DFT results

Na3TlF6 (P21/c) by r2SCAN+rVV10 -> magnetic moment 0.00 μB per formula unit
B2 cobalt aluminide by revTPSS -> magnetic moment 0.00 μB per formula unit
Pt3GaTe2 (P63/mmc) by DFT (r2SCAN) -> magnetic moment 0.00 μB per formula unit
KLiZnCl4 (I-4) by r2SCANh -> magnetic moment 0.00 μB per formula unit
Mn2Co3Si (P63/mmc) by DFT (r2SCAN) -> magnetic moment 12.44 μB per formula unit
Rb2TeI4Cl2 (I4/mmm) by DFT (r2SCAN) -> magnetic moment 0.00 μB per formula unit
Pr3Pt2P (Cmmm) by DFT (r2SCAN) (remark: 4f moments left out) -> magnetic moment 0.00 μB per formula unit
NaAgAs2 (Pna21) by hybrid DFT (HSE06) -> magnetic moment 0.00 μB per formula unit
V4MnFe3 (P-4m2) by DFT (r2SCAN) -> magnetic moment 7.07 μB per formula unit
TlTaN2Br6 (I-4m2) by r2SCAN+rVV10 -> magnetic moment 0.00 μB per formula unit
U6Co6Ni3B4 (P6/mmm) by DFT (r2SCAN) -> magnetic moment 5.06 μB per formula unit
CsBiCuBr6 (P1) by r2SCAN+U+rVV10 -> magnetic moment 1.00 μB per formula unit
LaMn2C2 (I4/mmm) by DFT (r2SCAN) -> magnetic moment 3.18 μB per formula unit
CrTa8Nb7S8 (P4mm) by r2SCAN+rVV10 -> magnetic moment 0.00 μB per formula unit
Fe2ZnB2 (Cmmm) by DFT (r2SCAN) (remark: another spin order may be lower) -> magnetic moment 2.91 μB per formula unit
NaGaSe2 (Fdd2) by r2SCAN+rVV10 -> magnetic moment 0.00 μB per formula unit